r2SCAN gives CRu₂YZn₂ (P4/mmm, tetragonal) a shear modulus of 89.7 GPa, a Young's modulus of 229 GPa, a Poisson ratio of 0.28, a density of 8.03 g/cm³, a hydrostatic bulk modulus of 168 GPa and a universal anisotropy index of 0.55.
r²SCAN+U+rVV10 gives Fr2VCl5 (P4/mmm) a largest spin moment within a sphere of 1.76 μB.